DFT results

InBPSb [No. 11]
functional: PET-OMat-S (machine-learned potential)
conventional cell volume: 177.4 Å³
number of formula units Z: 2